{"compound": "Ga2GeO5", "space_group": "Pnnm", "system": "temperature: 300", "method": "HSE", "lattice thermal conductivity in its best direction at 300 K by the Boltzmann equation in HSE06 [W/(m K)]": 5.41, "mean lattice thermal conductivity with one isotope of each element at 300 K by the Boltzmann equation in HSE06 [W/(m K)]": 4.33, "share of the heat-carrying phonons' scattering that is by four-phonon collisions at 300 K by the Boltzmann equation in HSE06 [%]": 13.0, "free path beyond which half of the heat is carried at 300 K by the Boltzmann equation in HSE06 [nm]": 35.8, "lattice thermal conductivity along a at 300 K by the Boltzmann equation in HSE06 [W/(m K)]": 3.13, "lattice thermal conductivity along b at 300 K by the Boltzmann equation in HSE06 [W/(m K)]": 4.33}
{"compound": "GeSi7", "space_group": "P-43m", "method": "HSE", "lattice thermal conductivity in its best direction at 300 K by the Boltzmann equation in HSE06 [W/(m K)]": 70.88}
{"compound": "BaAu2SnTe4", "space_group": "C222_1", "system": "temperature: 300", "method": "HSE", "lattice thermal conductivity in its best direction at 300 K by the Boltzmann equation in HSE06 [W/(m K)]": 0.57, "mean lattice thermal conductivity with one isotope of each element at 300 K by the Boltzmann equation in HSE06 [W/(m K)]": 0.39, "share of the heat-carrying phonons' scattering that is by four-phonon collisions at 300 K by the Boltzmann equation in HSE06 [%]": 16.7, "free path beyond which half of the heat is carried at 300 K by the Boltzmann equation in HSE06 [nm]": 11.7, "lattice thermal conductivity along a at 300 K by the Boltzmann equation in HSE06 [W/(m K)]": 0.57, "lattice thermal conductivity along b at 300 K by the Boltzmann equation in HSE06 [W/(m K)]": 0.30}
{"compound": "rock salt SrPo", "method": "HSE", "lattice thermal conductivity in its best direction at 300 K by the Boltzmann equation in HSE06 [W/(m K)]": 5.59, "rise in the lattice thermal conductivity in HSE06 at 300 K with one isotope of each element [%]": 0.1}